Simulation summary

| compound | space group | functional | result |
|---|---|---|---|
| WCa3O6 | R-3 | r²SCAN+U | total spin moment per formula unit 0.00 μB |
| Y2Zr5O13 | P1 | r²SCAN | magnetic moment 0.00 μB per formula unit |